InB<sub>3</sub>N<sub>3</sub>P [No. 25] / PBE+D3(BJ) / cell volume (8 atoms) 98.00 Å³
U<sub>3</sub>RuRh<sub>2</sub>Sn<sub>3</sub> intermetallic [No. 174] / r²SCAN / cell volume 190.4 Å³ / number of atoms in the cell 9
lutetium zirconium oxide Lu<sub>4</sub>Zr<sub>3</sub>O<sub>12</sub> [No. 2] / r²SCAN / cell volume 241.9 Å³ / number of formula units Z 1 / volume per atom 12.73 Å³
Mg<sub>2</sub>Y<sub>3</sub> intermetallic [No. 123] / optB88-vdW / cell volume 279.0 Å³ / number of formula units Z 2
Ruddlesden–Popper Sr<sub>3</sub>Ti<sub>2</sub>O<sub>7</sub> / revPBE / cell volume 323.5 Å³ / number of formula units Z 2
potassium sodium antimonide KNa<sub>2</sub>Sb [No. 225] / LDA / cell volume 425.6 Å³ / number of formula units Z 4 / volume per atom 26.60 Å³
In<sub>5</sub>Zn intermetallic [No. 51] / HSE / cell volume (Z = 2) 301.9 Å³
Eu<sub>4</sub>As<sub>2</sub>O [No. 139] / r²SCAN / cell volume 355.0 Å³ / number of formula units Z 2
YLu<sub>3</sub>Sb<sub>2</sub>Te<sub>2</sub> [No. 8] / GGA-PBEsol / cell volume 434.9 Å³ / number of formula units Z 2
barium bismuth oxide Ba<sub>4</sub>Bi<sub>3</sub>O<sub>11</sub> [No. 38] / r²SCAN / cell volume (36 atoms) 660.2 Å³ / volume per atom 18.34 Å³
Al2Se2Te [I41md] / GGA-PBEsol / cell volume 558.6 Å³ / number of formula units Z 4
Zr4PdGa [I422] / r²SCAN / cell volume 242.6 Å³ / number of formula units Z 2
ScAgZn<sub>6</sub> intermetallic [No. 187] / r²SCAN / cell volume (8 atoms) 125.1 Å³
HgGa4As4S [R3m] / r²SCAN / cell volume (hexagonal axes) 699.3 Å³ / number of formula units Z 3
silver indium antimonide AgInSb [No. 46] / GGA-PBEsol / cell volume 273.3 Å³ / number of formula units Z 4
Ca<sub>8</sub>Ti<sub>8</sub>Te<sub>7</sub>SO<sub>48</sub> [No. 149] / r2SCANh / cell volume 902.2 Å³ / number of atoms in the cell 72
LiI [Pm-3m] / GGA-PBEsol / cell volume (Z = 1) 55.28 Å³
cadmium diarsenide [No. 98] / r²SCAN / cell volume 305.5 Å³ / number of atoms in the cell 12
ordered RhIn<sub>0.5</sub>Ga<sub>0.5</sub> [No. 123] / GGA-PBEsol / cell volume 59.24 Å³ / number of atoms in the cell 4
SrBi<sub>3</sub>Fe<sub>3</sub>TiO<sub>12</sub> [No. 146] / r2SCAN+U / cell volume (hexagonal axes, 60 atoms) 746.4 Å³
lead zirconium tin oxide Pb<sub>2</sub>ZrSnO<sub>6</sub> [No. 123] / MACE-MPA-0 (machine-learned potential) / cell volume 144.3 Å³ / number of formula units Z 1
MnSn2O6 [P42/mnm] / r2SCAN+U+rVV10 / cell volume (18 atoms) 199.1 Å³
Li2MgTiO4 [P2/m] / r2SCAN+rVV10 / cell volume 71.36 Å³ / number of formula units Z 1 / volume per atom 8.920 Å³
ZrTa3Ge4 [Pmm2] / GGA-PBE / cell volume 141.4 Å³ / number of atoms in the cell 8